Computed values

* Fe$_{2}$HfBr$_{10}$ in P2/c: r2SCAN+rVV10 (remark: the magnetic order is undecided) magnetic moment per formula unit 0.00 μB
* SrCu3O4 in Pm-3n: r²SCAN magnetic moment per formula unit 0.00 μB
* TaW$_{3}$Co$_{8}$ in P-4m2: r²SCAN (remark: another spin order may be lower) magnetic moment per formula unit 15.52 μB
* ErHf in P-6m2: GGA-PBEsol (remark: another spin order may be lower) magnetic moment per formula unit 2.31 μB
* YAg3Ni4O12 in Im-3: r2SCAN+U magnetic moment per formula unit 4.0 μB
* Na3CoO3 in P-1: GGA-PBE magnetic moment per formula unit 0.00 μB
* orthorhombic erbium cobaltite: r²SCAN (remark: 4f moments left out) magnetic moment per formula unit 0.00 μB
* CuZn$_{2}$AlS$_{4}$ in I-42m: r²SCAN magnetic moment per formula unit 0.00 μB